Measurements on unstrained BeSe (zincblende, F-43m) find a smallest direct gap of 5.5 eV (direct gap at zone centre). B3 BeSe (uniaxially strained by +1.5% along [111]) was studied in DFT-PBEsol, where its calculated lowest direct bandgap equals 4.103 eV.

Within DFT-r2SCAN, Sr2GaNbO6 (I4/m, #87) is found to have a density of 5.88 g/cm³, a decomposition energy (negative if stable) of -28 meV/atom and a cohesion energy of 5.97 eV/atom.